Computed values

crystal  symmetry  functional  remark  result
orthorhombic GdMnO3  Pnma  r²SCAN+rVV10  -  magnetic moment 3.0 μB/formula unit
Ti3Cr3Si2B  P-62m  DFT-r2SCAN  -  net magnetic moment 4.54 μB/formula unit
monoclinic F6FeK2Mn  P21/m  PBE+U  -  net magnetic moment 0.00 μB per formula unit
LiHo3Se4  I4/mmm  DFT-r2SCAN  4f moments left out  total magnetic moment 0.00 μB/formula unit
Pd9Au2Hg2InSb2  P4mm  DFT-r2SCAN  -  magnetic moment 0.00 μB/formula unit
monoclinic CuN2O10V2  P21/c  DFT-r2SCAN  -  magnetic moment per formula unit 0.00 μB
Tb2CdTl3  P3m1  DFT-PBEsol  4f moments left out  magnetic moment per formula unit 0.00 μB
orthorhombic LiO4PV  Pnma  r²SCAN+U  -  net magnetic moment 0.00 μB/formula unit